With r²SCAN, we obtain for LiSr2CuO4 (P4/mmm) a cell volume of 105.3 Å³ and a number of formula units Z of 1. Calculations on TiRhAg2 (I4/mmm) with r²SCAN yield a cell volume of 125.2 Å³, a number of formula units Z of 2 and a volume per atom of 15.64 Å³. With TPSS, we obtain for ZrTiZnIn (P4mm) a cell volume of 73.20 Å³, a number of atoms in the cell of 4 and a volume per atom of 18.30 Å³. Calculations on Cs2ScI5 (P4/mmm) with MS0 yield a cell volume of 416.0 Å³ and a number of atoms in the cell of 8. Calculations on Sc2CuS (Cmcm) with PET-OMat-S (machine-learned potential) yield a cell volume (16 atoms) of 286.3 Å³. Calculations on La2CuSnO6 (P2_1/m) with r²SCAN yield a cell volume (Z = 4) of 522.0 Å³. With PBE, we obtain for LiFeO2 (P4_12_12) a cell volume (Z = 4) of 186.6 Å³ and a volume per atom of 11.66 Å³. Calculations on NiPd3Ge4 (Cc) with MACE-MPA-0 (machine-learned potential) yield a cell volume of 506.4 Å³, a number of atoms in the cell of 32 and a volume per atom of 15.82 Å³. Calculations on Al5PAsSb3 (Imm2) with PBEsol yield a cell volume of 518.4 Å³ and a number of atoms in the cell of 20. Calculations on CsTiBr3 (P6_3/mmc) with SevenNet-0 (machine-learned potential) yield a cell volume (Z = 2) of 327.1 Å³. With r²SCAN, we obtain for GeSi2 (I-4m2) a cell volume of 250.7 Å³ and a number of atoms in the cell of 12. Calculations on K3Y2PaS6 (C2/m) with r2SCAN+rVV10 yield a cell volume (Z = 2) of 614.4 Å³.